{"formula": "Zn2TaN3", "sg": "Cmc21", "case": "temperature: 300, grain: 20", "xc": "Boltzmann equation in PBEsol", "directionally averaged lattice thermal conductivity κl at room temperature from the phonon BTE with PBEsol force constants [W/(m K)]": 21.79, "lattice thermal conductivity κ_lat at room temperature with 20 nm grains (PBEsol) [W/(m K)]": 5.30}